Computed values

crystal, space group, system, functional, remark, result
Co₂₁Ge₂B₆, #225, -, PBEsol+DMFT at 600 K with a fixed double counting, -, "magnetic-ion character at the poorer band edge in DMFT, set to 0 if gapless or if a wide band determines the gap 0.00 %; average long-lived magnetic moment of the Co atoms from DMFT 0.40 Bohr magnetons"
ZnNiFeF₆, #102, -, r2SCAN+U shifted to the HSE06 gap, -, RI (long-wavelength limit) 1.55; clamped-ion dielectric permittivity ε(∞) 2.40; real part of the complex refractive index at 589 nm 1.56; long-wavelength refractive-index anisotropy 0.022; birefringence value (Δn) at λ = 589 nm 0.022; Abbe number Vd 60
Ba₃SrCa₁₂, #123, -, r2SCAN, -, distance between nearest calcium atoms 4.03 Å; dNN(Sr–Ca) 4.03 Å; dNN(Ba–Ca) 4.07 Å
Ni₃CrSe₄, #215, -, r2SCAN, -, electric field gradient (EFG) Vzz at nickel nuclei -0.70 ×10²¹ V/m²; EFG asymmetry (Ni) 0.69; Ni quadrupolar coupling constant CQ (absolute value) 2.73 MHz; highest ν_NQR(Ni) 1.47 MHz; electric field gradient (EFG) Vzz at chromium nuclei -0.43 ×10²¹ V/m²; EFG asymmetry (Cr) 0.00
Ti₃CoAl₃Si₂, #189, -, r2SCAN, -, Ti 3d orbital occupancy per atom 3.0; band center ε_3d − EF of occupied Ti states -1.92 eV; Co 3d orbital occupancy per atom 8.0; band center ε_3d − EF of occupied Co states -2.07 eV; Al 3p orbital occupancy per atom 2.4; band center ε_3p − EF of occupied Al states -4.16 eV
Hf₂AlN MAX phase, #194, -, r2SCAN, -, electron–phonon coupling constant λ 0.33; percentage of the electron-phonon coupling constant λ from the three lowest branches 16 %; superconducting transition temperature 0.00 K; superconducting critical temperature Tc (anisotropic calculation) 0.00 K; electronic heat capacity coefficient renormalised by electron-phonon coupling 4.1 mJ/(K² mol of formula units); D(EF) including both spins 0.33 per eV per atom
ZrMo₂O₈ (001) (C2/c) with a GaAs (110) (F4̄3m) overlayer, -, -, r2SCAN+rVV10, -, work of separation 0.555 J/m2; shortest nearest-neighbor distance across the interface 2.09 Å; interfacial dipole 0.0829 eV
α-NiMoO4, C2/m, "+2.4% biaxial strain in the (100) plane, other dimensions held", r2SCAN+rVV10, doubtful, me* 1.93 m_0